Simulation summary

## Cu2NaSe2 (space group I4/mmm)
GGA-PBE results
total magnetic moment: 0.00 μB per formula unit

## Br6FeIn (space group P-1)
r2SCAN meta-GGA results
total magnetic moment: 0.00 μB per formula unit

## Nd2P4Zn3 (space group P63/mmc)
r2SCANh results
remark: 4f moments left out
total magnetic moment: 0.00 μB per formula unit

## AuBiCaSr (space group P4/nmm)
r2SCANh results
total magnetic moment: 0.00 μB per formula unit

## Al4BaNi (space group Cmcm)
r2SCAN meta-GGA results
total magnetic moment: 0.00 μB per formula unit

## Ag2S4W (space group I-42m)
r2SCAN meta-GGA results
total magnetic moment: 0.00 μB per formula unit

## LaY (space group I41/amd)
GGA-PBEsol results
total magnetic moment: 0.00 μB per formula unit

## AuNa7 (space group Fm-3m)
GGA-PBE results
total magnetic moment: 0.00 μB per formula unit

## HfMnPdRh (space group F-43m)
HSE06 hybrid DFT results
remark: another spin order may be lower
total magnetic moment: 4.98 μB per formula unit

## BaCd12Mg3Te16 (space group I-43m)
HSEsol results
total magnetic moment: 0.00 μB per formula unit

## AgHf2N (space group P63/mmc)
HSE06 hybrid DFT results
total magnetic moment: 0.00 μB per formula unit

## C36 Co2Ti
r2SCAN meta-GGA results
remark: doubtful
total magnetic moment: 1.83 μB per formula unit

## IrSn2U (space group Immm)
MS1 results
remark: another spin order may be lower
total magnetic moment: 2.54 μB per formula unit

## Cd2Mg2Se3Te (space group C2)
r2SCAN meta-GGA results
total magnetic moment: 0.00 μB per formula unit

## Pd2InBi2 (space group I4/mmm)
r2SCAN meta-GGA results
total magnetic moment: 0.00 μB per formula unit

## YCr2AlO6 (space group R3)
r2SCAN meta-GGA results
remark: another spin order may be lower
total magnetic moment: 6.0 μB per formula unit